Calculated properties

crystal	space group	system	theory	remark	result
β-gallium(III) oxide	-	diffusion of gallium-site magnesium via gallium vacancies, charge state -4	DFT (r2SCAN)	The guest and the vacancy have formal charges of one sign, so they may repel, and be kept together only by the definition; this method missed its lab check	migration energy E_m parallel to [0 1 0] 1.94 eV
BeO	P63mc	K migration by the interstitial mechanism, wurtzite, charge +1	DFT (r2SCAN)	-	migration barrier in the (0 0 1) plane 1.13 eV; upper limit of the migration energy for three-dimensional diffusion 1.41 eV
HfO2	-	In migration by the interstitial mechanism, polar orthorhombic, charge +1	RPA+ on r²SCAN's orbitals	this method missed its lab check	migration energy E_m parallel to [0 0 1] 1.39 eV
4H-silicon carbide	-	interstitial magnesium (Mg_i) diffusion, charge state +2	DFT (r2SCAN)	this method missed its lab check	migration barrier in the (0 0 1) plane 2.50 eV